DFT results

We ran DFT (r2SCAN) on V4ZnC2Sb (P-6m2) and found that its atomic volume is 12.8 Å^3/atom.
We ran r2SCAN+rVV10 on P63mc CdSe(11-20) on R-3m BaSiF6(10-10) and found that its work of separation is 0.34 J m⁻², its minimum distance across the interface d_min is 2.49 Å and its interfacial dipole shift is 0.38 eV.
When CaZrIr2 (P4/mmm) (-4.5% (001) biaxial strain, out-of-plane dimension fixed) is calculated with SOGGA (remark: doubtful), the Fermi-surface average of v_F is 7.301 10⁵ m/s.
When the 119Sn Mössbauer parameters of Ca2IrPtSn4 (Amm2) is calculated with DFT (r2SCAN), the ⟨δ⟩ relative to CaSnO3 or SnO2 is 1.87 mm/s.
When Rb2CuAsO4 (P2_1/m) is calculated with DFT (r2SCAN), the atomic volume is 18.9 Å^3/atom.
We ran r2SCAN with HSE06 band edges on the H(i) defect in Sr2CrN3 (P-1) (at the chemical potential limit most favorable to the defect) and found that its ΔE_f(q = +1) with the Fermi energy at the VBM is 0.13 eV and its ΔE_f(q = -1) with the Fermi energy at the VBM is 2.62 eV.
When Mg2RhCuO6 (R3) (uniaxially strained by +2% along [11-20]) is calculated with SevenNet-l3i5 (machine-learned potential), the strain energy per atom is 1.587 meV per atom and the σ (uniaxial, tension positive) is 2.500 GPa.
We ran r2SCAN with spin–orbit coupling on holes in the valence band of Ca3Te2Se (Immm) and found that its peak τ-scaled power factor σS²/τ at room temperature is 3.8 ×10¹⁰ W/(m K² s), its peak τ-scaled power factor σS²/τ at 600 K is 12 ×10¹⁰ W/(m K² s) and its peak τ-scaled power factor σS²/τ at 900 K is 23 ×10¹⁰ W/(m K² s).
We ran DFT (r2SCAN) on Mg3CdPbSeTe4 (Cm) (constrained to the Mg3CdHgSeTe4 lattice) and found that its computed minimum direct band gap is 2.076 eV.
When Sr2Ni2Ir (C2/c) is calculated with DFT (r2SCAN), the C_abs/V of a small sphere in water (400–700 nm) is 19 μm²/μm³ and the C_abs/V of a small sphere in water (700–1350 nm) is 6.6 μm²/μm³.
We ran r2SCAN+rVV10 on K3YU2S6 (C2/m) and found that its E above hull is 7 meV per atom, its cohesive energy of the solid is 5.04 eV per atom, its density is 4.57 g/cm³ and its ΔE_f with SOC is -1.894 eV per atom.
We ran r2SCAN+rVV10 on ordered Sn0.5Ge0.5Se (Pmc2_1) and found that its net magnetization is 0.00 μB per atom.
We ran r2SCAN+rVV10 on a Zr(10-11)/BAs(110) stack (remark: this method failed a lab check: work of separation) and found that its work of separation is 3.23 J m⁻².
We ran DFT (r2SCAN) on ordered Na0.5Li0.5F (R-3m) and found that its basal-plane hole effective mass is 6.5 m_e and its hole effective mass along c is 6.0 m_e.
We ran r2SCAN with HSE06 band edges on the Al(Zn) defect in Sr2ZnN2 (I4/mmm) and found that its transition level ε(+/0) measured from the VBM is 1.05 eV and its transition level ε(+/0) measured down from the CBM is 0.62 eV.
We ran DFT (r2SCAN) on LaYGaAl (Amm2) and found that its net magnetization is 0.10 μB per atom.
When Mg2Rh2In (Immm) is calculated with DFT (r2SCAN), the incompressibility is 101 GPa.
We ran hybrid DFT (HSE06) on InVO4 (I41/a) and found that its computed bandgap is 3.12 eV.
When ZrTi4Ni (P4/mmm) is calculated with DFT (r2SCAN), the Bader volume averaged over Zr sites is 22.7 Å^3 and the Bader volume averaged over Ni sites is 17.8 Å^3.
We ran r2SCAN+U+rVV10 on Rb2InTiI6 (P-1) and found that its E above hull is 43 meV per atom, its density is 4.30 g/cm³ and its ΔE_f with SOC is -1.121 eV per atom.
We ran DFT (r2SCAN) on PbFCl-type strontium fluorochloride and found that its electron effective mass for density of states calculations is 0.58 m_e, its electron effective density of states (Nc) at room temperature is 1.1e+19 cm⁻³, its energy distance from the lowest conduction band to the next is 0.52 eV, its effective mass (holes) is 5.7 m_e, its hole density-of-states effective mass is 9.5 m_e and its N_V (300 K) is 7.3e+20 cm⁻³.
We ran PET-MAD-S 1.6 (machine-learned potential) on CdAlSiN3 (P21) and found that its G_H is 102.9 GPa, its aggregate Young's modulus Y (VRH) is 261.8 GPa, its ν (Hill average) is 0.272, its longitudinal acoustic velocity (polycrystalline average) is 8.021 km/s, its shear sound speed (polycrystalline) is 4.487 km/s and its Debye temperature (elastic) is 661.8 K.
We ran DFT (r2SCAN) on ZrFe4Pt (F-43m) and found that its C11 is 266 GPa, its C12 is 125 GPa and its C44 is 91.4 GPa.
We ran DFT (r2SCAN) on AmCm4O10 (R-3m) and found that its ΔE_f with SOC is -3.119 eV per atom and its N(E_F) including spin-orbit coupling is 0.49 per eV per atom.